First-principles data

LiMgTl2 (Fm-3m, No. 225) was studied in GGA-PBEsol, where its unit cell volume equals 356.0 Å³, its number of formula units Z equals 4 and its volume per atom equals 22.25 Å³. Cs2NaIrCl6 (Fm-3m, No. 225) was studied in SevenNet-l3i5 (machine-learned potential), where its unit cell volume (Z = 4) equals 1152 Å³. fcc In was studied in PET-MAD-S 1.6 (machine-learned potential), where its unit cell volume equals 104.0 Å³ and its number of atoms in the cell equals 4. Within GGA-PBEsol, RhCuAl4 (C2/m, No. 12) is found to have a volume of the conventional unit cell (12 atoms) of 168.3 Å³. Within r²SCAN+rVV10, C16H14FeN2O4S (P-1, No. 2) is found to have a unit cell volume (Z = 2) of 772.2 Å³. BaAuAl2Ge (I4mm, No. 107) was studied in r²SCAN+SOC, where its cell volume equals 223.5 Å³ and its number of atoms in the cell equals 10. Within GGA-PBEsol, Ti4Ir3 (P-1) is found to have a unit cell volume (14 atoms) of 205.0 Å³ and a volume per atom of 14.65 Å³. VCuPd2 (P4/mmm) was studied in SevenNet-0 (machine-learned potential), where its volume of the conventional unit cell (4 atoms) equals 56.14 Å³. KLiMn5Cu2As5 (P-4m2, No. 115) was studied in r²SCAN, where its volume of the conventional unit cell (28 atoms) equals 532.3 Å³. Within SevenNet-l3i5 (machine-learned potential), Pb5HgS3Te3 (P3m1, No. 156) is found to have a cell volume of 361.5 Å³ and a number of formula units Z of 1. Ti3InB (Pm-3m, No. 221) was studied in r²SCAN+rVV10, where its unit cell volume (5 atoms) equals 80.05 Å³. Within r²SCAN, NiRh3In4 (I4/mmm, No. 139) is found to have a unit-cell volume (Z = 2) of 259.0 Å³. Within r²SCAN, Ba3Mo2As4 (C2/m, No. 12) is found to have a conventional cell volume of 1589 Å³ and a number of formula units Z of 6. La4SnGeO (Cmcm, No. 63) was studied in r²SCAN, where its unit-cell volume (28 atoms) equals 804.2 Å³ and its volume per atom equals 28.72 Å³. Within SevenNet-l3i5 (machine-learned potential), Zn2PH (P-6m2, No. 187) is found to have a volume of the unit cell of 66.90 Å³, a number of formula units Z of 1 and a volume per atom of 16.72 Å³. CrMoN2 (P63/mmc) was studied in optB88-vdW, where its conventional cell volume (Z = 2) equals 72.89 Å³. Within r²SCAN, HfS (Fm-3m, No. 225) is found to have a unit-cell volume (8 atoms) of 136.5 Å³ and a volume per atom of 17.06 Å³. Within r²SCAN, NiZrSe2 (P21/m) is found to have a conventional cell volume of 157.7 Å³, a number of formula units Z of 2 and a volume per atom of 19.71 Å³. Ag2HgSiS4 (I-4, No. 82) was studied in r²SCAN+rVV10, where its unit cell volume (Z = 2) equals 353.6 Å³. ZnS (P63mc, No. 186) was studied in GGA-PBEsol, where its unit cell volume (Z = 16) equals 614.8 Å³. Sn2TiO4 (P-3m1, No. 164) was studied in optB86b-vdW, where its volume of the conventional unit cell (14 atoms) equals 236.5 Å³. Within r²SCAN, PtIr3S6 (Pc, No. 7) is found to have a unit-cell volume (20 atoms) of 322.8 Å³ and a volume per atom of 16.14 Å³. Y3ZnN (Cmcm, No. 63) was studied in r²SCAN, where its cell volume V (Z = 4) equals 429.2 Å³. Within PET-OMat-S (machine-learned potential), NbSTe (F-43m, No. 216) is found to have a cell volume V of 1195 Å³ and a number of atoms in the cell of 48. TiNbVW (F-43m, No. 216) was studied in DFT-LDA, where its unit cell volume (16 atoms) equals 240.9 Å³. Within r²SCAN, Zr36Ga18N19 (P-6m2, No. 187) is found to have a unit cell volume of 1165 Å³ and a number of atoms in the cell of 73. Sr2Bi (I4/mmm, No. 139) was studied in PET-OMat-S (machine-learned potential), where its unit cell volume equals 481.8 Å³, its number of atoms in the cell equals 12 and its volume per atom equals 40.15 Å³. Within r²SCAN, TlIn7Te8Se4 (P1, No. 1) is found to have a unit cell volume of 706.8 Å³ and a number of atoms in the cell of 20. Hf2TaS3Te3 (Cm) was studied in rev-vdW-DF2, where its cell volume equals 443.2 Å³ and its number of formula units Z equals 2. La2Ru2Zn (Immm, No. 71) was studied in PET-OMat-S (machine-learned potential), where its unit cell volume equals 217.5 Å³ and its number of formula units Z equals 2. Within PBE+D4, Ga3AlAs2Bi2 (Cm, No. 8) is found to have a unit cell volume of 436.8 Å³ and a number of atoms in the cell of 16. Within rVV10, In8TeSSe6 (P3m1, No. 156) is found to have a unit cell volume (16 atoms) of 499.0 Å³.